First-principles data

With r2SCAN+rVV10, we obtain for aluminum monoselenide (AlSe) (P6_3/mmc) a lattice thermal conductivity along a at 300 K by the Boltzmann equation in r2SCAN of 35.22 W/(m K), a lattice thermal conductivity along b at 300 K by the Boltzmann equation in r2SCAN of 35.22 W/(m K), a lattice thermal conductivity along c at 300 K by the Boltzmann equation in r2SCAN of 2.00 W/(m K), a free path beyond which half of the heat is carried at 300 K by the Boltzmann equation in r2SCAN of 99.9 nm, a mean lattice thermal conductivity with one isotope of each element at 300 K by the Boltzmann equation in r2SCAN of 27.61 W/(m K) and a share of the heat-carrying phonons' scattering that is by four-phonon collisions at 300 K by the Boltzmann equation in r2SCAN of 10.4 %.
With r²SCAN, we obtain for calcium nitride chloride (Ca2NCl) (R-3m) a lattice thermal conductivity along a at 300 K by the Boltzmann equation in r2SCAN of 9.01 W/(m K), a lattice thermal conductivity along b at 300 K by the Boltzmann equation in r2SCAN of 9.01 W/(m K), a lattice thermal conductivity along c at 300 K by the Boltzmann equation in r2SCAN of 4.06 W/(m K), a free path beyond which half of the heat is carried at 300 K by the Boltzmann equation in r2SCAN of 14.3 nm, a mean lattice thermal conductivity with one isotope of each element at 300 K by the Boltzmann equation in r2SCAN of 7.67 W/(m K) and a share of the heat-carrying phonons' scattering that is by four-phonon collisions at 300 K by the Boltzmann equation in r2SCAN of 10.9 %.
Calculations on Zn2GaO2N (Cmc21) with r²SCAN yield a lattice thermal conductivity along a at 300 K by the Boltzmann equation in r2SCAN of 33.13 W/(m K), a lattice thermal conductivity along b at 300 K by the Boltzmann equation in r2SCAN of 37.38 W/(m K), a lattice thermal conductivity along c at 300 K by the Boltzmann equation in r2SCAN of 40.20 W/(m K), a free path beyond which half of the heat is carried at 300 K by the Boltzmann equation in r2SCAN of 207.4 nm, a mean lattice thermal conductivity with one isotope of each element at 300 K by the Boltzmann equation in r2SCAN of 38.99 W/(m K) and a share of the heat-carrying phonons' scattering that is by four-phonon collisions at 300 K by the Boltzmann equation in r2SCAN of 7.3 %.
Calculations on Al1 Ga1 Mg1 Te4 (I-4) with r²SCAN yield a lattice thermal conductivity along a at 300 K by the Boltzmann equation in r2SCAN of 4.58 W/(m K), a lattice thermal conductivity along b at 300 K by the Boltzmann equation in r2SCAN of 4.58 W/(m K), a lattice thermal conductivity along c at 300 K by the Boltzmann equation in r2SCAN of 6.21 W/(m K), a free path beyond which half of the heat is carried at 300 K by the Boltzmann equation in r2SCAN of 93.2 nm, a mean lattice thermal conductivity with one isotope of each element at 300 K by the Boltzmann equation in r2SCAN of 5.25 W/(m K) and a share of the heat-carrying phonons' scattering that is by four-phonon collisions at 300 K by the Boltzmann equation in r2SCAN of 8.6 %.